Computed values

Formula & Space group & System & Theory & Remark & Conduction-band effective mass [mₑ] \\
\hline
Rb6Ta4S25 & C2/c & - & r2SCAN+rVV10 & - & 1.70 \\
MgHfN2 & Pnma & - & DFT (r2SCAN) & - & 0.58 \\
CsPbTbCl6 & P312 & - & r2SCAN+rVV10 & - & 2.70 \\
LuZnAsO & R-3m & - & DFT (PBEsol) & - & 0.24 \\
LiSrAs & Pnma & - & DFT (r2SCAN) & - & 0.49 \\
SrAgF6 & P-1 & - & DFT (r2SCAN) & - & 4.40 \\
MgHgTe2 & P3m1 & - & MS-PBEl & doubtful: the gap is so narrow that the bands may be inverted & 0.04 \\
Si2HCl5 & P21/c & ε_[001] = +1.2%, uniaxial & rVV10 & doubtful & 1.97 \\
Cs2Ag2HfTe4 & C222 & - & r2SCAN+rVV10 & - & 0.55 \\
V4Co5P5 & I-4 & - & DFT (PBEsol) & - & 0.86 \\
K3Mn2Br2F5 & I4/mmm & - & r2SCAN+U & - & 0.48 \\
HfSn2S3Se3 & R3 & - & DFT-LDA & doubtful: the gap is so narrow that the bands may be inverted & 0.48 \\